According to r²SCAN, Cu₅ZnIn₂ (P4/mmm, tetragonal) (remark: metallic, and in good metals electrons carry most of the heat) has a B/G ratio of 4.88, a longitudinal sound velocity of 4.16 km s⁻¹, a shear sound velocity of 1.67 km s⁻¹, an average sound speed v_avg of 1.89 km s⁻¹, a θ_Debye of 233 K and a minimum lattice thermal conductivity of 0.71 W/mK.

At the r²SCAN with HSE06 band edges level, the LaB₆–GaN(0001̄) interface (remark: this method failed its lab check) shows an n-type barrier height of 1.03 eV and a p-type barrier height of 2.13 eV.